crystal; space group; system; functional; remark; result
monoclinic CdHg2Te4Zn; Cm; -; DFT-HSE06; -; hole effective mass (harmonic mean over directions) 0.144 m_0
NdGaO3; Pnma; -; r²SCAN shifted to the HSE06 gap; -; "n (E ∥ a, λ = 589 nm) 2.07; refractive index along the b axis at 589 nm 2.05; refractive index along the c axis at 589 nm 2.08"
rhombohedral ClOPa; R-3m; -; r²SCAN+rVV10; -; ΔE_f -2.88 eV per atom
monoclinic F6InPdRb; C2; -; DFT-r2SCAN; -; "energy above the convex hull 105 meV atom⁻¹; cohesive energy of the solid 3.73 eV per atom; crystal density 4.08 g/cc"
tetragonal AgPt5; P4/mmm; -; DFT-r2SCAN; -; "absolute local spin moment on Pt including SOC 0.00 Bohr magnetons; net spin moment with SOC 0.00 μB per formula unit"
monoclinic ordered CsSe0.5S0.5; P21/c; -; r²SCAN with spin–orbit coupling; -; "spin-orbit-induced spin splitting in the valence band 0.00 meV; valence-band linear Rashba/Dresselhaus spin-splitting coefficient 0.00 eV Å; SOC-induced conduction-band spin splitting 0.00 meV; spin-splitting coefficient α_CB 0.00 eV Å"
orthorhombic In2ScY3; Cmmm; -; DFT-r2SCAN; -; resistivity–mean free path product along the worst axis 35.4 ×10⁻¹⁶ Ω m²
monoclinic ordered SrSe0.2S0.8; C2/m; Cr dopant on a Sr site, 4i site at (0.2, 0, 0.8); DFT-HSE06; -; "ε(+/0) − E_v 1.25 eV; E_c − ε(+/0) 2.04 eV; ε(0/-) − E_v 2.68 eV; E_c − ε(0/-) 0.61 eV"
trigonal Cl6InRbZn; P312; -; DFT-PBEsol; -; ΔE_f -1.39 eV per atom
Er2Ti3Si4; P41212; -; DFT-r2SCAN; -; "CIE 1976 lightness 74; CIE a* -1; yellowness (b*) 3; metric chroma C*_ab 3"
orthorhombic F2KNO; Pnma; -; DFT-r2SCAN; -; "elastic stiffness constant C11 23.9 GPa; elastic stiffness constant C12 17.8 GPa; elastic stiffness constant C13 12.3 GPa; elastic stiffness constant C22 48.8 GPa; elastic stiffness constant C23 13.7 GPa; elastic stiffness constant C33 23.0 GPa"
hexagonal Au2Ga2ScZr; P-6m2; -; DFT-r2SCAN; -; theoretical electronic band gap E_g with SOC included 0.00 eV
monoclinic Al2MgO6Te; C2/c; at a temperature of 300 K; DFT-r2SCAN; -; "a-axis κ_ph within one 100 nm crystallite 5.2 W m⁻¹ K⁻¹; b-axis lattice thermal conductivity of a single 100 nm grain 4.3 W m⁻¹ K⁻¹; c-axis κ_ph within one 100 nm crystallite 7.5 W m⁻¹ K⁻¹"
PbGe2Br6; C2/m; -; vdW-DF-cx; doubtful: the cells may differ in a second way, such as a distortion that only some of them made, so their differences needn't come from the stated change; electron effective mass 1.04 m_0
monoclinic Sb3ScSe4Te2; Cm; ultrathin sheet, thickness 1 layer; DFT-r2SCAN; doubtful: it includes the strain energy of another functional's geometry; ΔE_f -0.62 eV per atom
orthorhombic H2S; Pbcm; -; r²SCAN+rVV10; -; "elastic stiffness constant C44 1.0 GPa; elastic stiffness constant C55 5.6 GPa; elastic stiffness constant C66 7.2 GPa"
monoclinic CaCu2La; P21/m; -; DFT-r2SCAN; -; ΔE_f -0.14 eV per atom
amorphous 52SnO2·28GeO2·20WO3; -; -; r²SCAN+rVV10; a learned potential made the glass; "average Ge Born effective charge Z* 3.58 e; average O Born effective charge Z* -1.96 e; average Sn Born effective charge Z* 4.15 e; average W Born effective charge Z* 5.52 e"
Pr3SbO7; Cmcm; -; DFT-HSE06; 4f levels left out; "theoretical direct gap E_g^dir 4.82 eV; theoretical electronic band gap E_g with SOC included 4.54 eV; theoretical smallest direct gap including spin–orbit coupling (SOC) 4.80 eV"
tetragonal Cu2HgS4Sn; I-42m; under 6 GPa pressure; DFT-r2SCAN; -; atomic volume 19.9 Å^3/atom
MgGeAs2; I-42d; Ge on Mg's site; r²SCAN with HSE06 band edges; -; "0–0 transition energy for hole capture starting from charge state +1 0.76 eV; Franck–Condon shift for hole capture at charge +1 0.24 eV; mean phonon energy E_ph for capture of a hole by the +1 charge state 22 meV; lower limit of the Huang-Rhys parameter for hole capture at q = +1 11.0; ΔE_b (classical, nonradiative hole capture, q = +1) 0.27 eV; vertical emission energy for radiative hole capture by the +1 state 0.52 eV"
monoclinic Bi2O6Ru; C2/m; -; DFT-r2SCAN; -; "unit-cell parameter a 15.92 angstrom; lattice parameter b 3.785 angstrom; lattice parameter c 8.056 angstrom; crystal density 8.604 g/cc; mean nearest-neighbor separation 2.048 angstrom; interaxial angle β in the conventional cell 102.0 degrees"
amorphous ZrO2 with a crystalline TiV metal gate; -; -; r²SCAN with HSE06 band edges; "a learned potential made the glass; doubtful"; Schottky barrier to the valence band 4.247 eV
tetragonal Al3Pt4Sr2Zn; P-4m2; -; DFT-r2SCAN; -; "mean atoms-in-molecules (AIM) charge on Sr 1.43 e; mean atoms-in-molecules (AIM) charge on Pt -2.17 e; mean atoms-in-molecules (AIM) charge on Zn 0.34 e; mean atoms-in-molecules (AIM) charge on Al 1.82 e"